Calculated properties

Calculations on Zr3Mo3C4Si2 (P-3m1) with SevenNet-l3i5 (machine-learned potential) yield a lowest optical phonon at the zone centre (negative if imaginary) of 61.26 cm⁻¹.
With GGA-PBEsol, we obtain for ZrSiC2 (R3m) (under 10 GPa pressure) a lowest optical phonon at the zone centre (negative if imaginary) of 114.0 cm⁻¹.
Calculations on In2PAs (P-4m2) (+4.5% shear, axes [001] and [100]) with SevenNet-l3i5+D3(BJ) (machine-learned potential) yield a lowest optical phonon at the zone centre (negative if imaginary) of 59.94 cm⁻¹.
With DFT-LDA, we obtain for CaF2-type CoSi2 a lowest optical phonon at the zone centre (negative if imaginary) of 344.5 cm⁻¹.
With r²SCAN, we obtain for NbMoHfC (P-6m2) a lowest optical phonon at the zone centre (negative if imaginary) of -51.18 cm⁻¹.
Calculations on LiTa2O5 (Cmcm) with AM05 yield a lowest optical phonon at the zone centre (negative if imaginary) of 53.57 cm⁻¹.
With PET-OMAD-S (machine-learned potential), we obtain for LaPd2Ga2 (I4/mmm) (remark: doubtful: it relaxed to a cell whose proportions differ from the given one's by over 8%) a lowest optical phonon at the zone centre (negative if imaginary) of 86.61 cm⁻¹.
Calculations on β′-CuZn (biaxial ε∥ = -1%, (111) plane) with MACE-MPA-0 (machine-learned potential) yield a lowest optical phonon at the zone centre (negative if imaginary) of 186.4 cm⁻¹.
With PBE+D3(BJ), we obtain for ZnHgSe2 (P3m1) a lowest optical phonon at the zone centre (negative if imaginary) of 26.92 cm⁻¹.
With PET-OMat-S (machine-learned potential), we obtain for RuNiSi2 (Pmc21) a lowest optical phonon at the zone centre (negative if imaginary) of 137.2 cm⁻¹.
With revPBE, we obtain for gamma-TiAl (biaxial ε∥ = +3%, (001) plane) a lowest optical phonon at the zone centre (negative if imaginary) of 264.0 cm⁻¹.
Calculations on ZrWN (P4/nmm) with PET-MAD-S 1.6 (machine-learned potential) yield a lowest optical phonon at the zone centre (negative if imaginary) of 58.92 cm⁻¹.